Calculated properties

crystal, space group, functional, result
Bi2O7Si2, C2/m, SevenNet-0+D3(BJ) (machine-learned potential), volume of the unit cell 307.0 Å³; number of formula units Z 2; volume per atom 13.96 Å³
C2HfW, P4/mmm, GGA-PBE, cell volume V 45.40 Å³; number of atoms in the cell 4; volume per atom 11.35 Å³
laitakarite (Bi4Se3), R-3m, vdW-DF, cell volume V (hexagonal axes) 718.2 Å³; number of formula units Z 3
NbO8Rb3, I-42m, MACE-MPA-0 (machine-learned potential), cell volume (24 atoms) 425.4 Å³
CdSSeZn, P3m1, MACE-MPA-0 (machine-learned potential), unit cell volume (8 atoms) 199.6 Å³; volume per atom 24.95 Å³
Ba3CdO9Ta2, P-3m1, HSE, unit cell volume (15 atoms) 217.5 Å³; volume per atom 14.50 Å³
NbTi2Zr, Pmma, r²SCAN, unit-cell volume (8 atoms) 152.1 Å³; volume per atom 19.01 Å³
AgC8CuN8Ni2, Amm2, r2SCAN+rVV10, volume of the conventional unit cell 607.6 Å³; number of formula units Z 2; volume per atom 15.19 Å³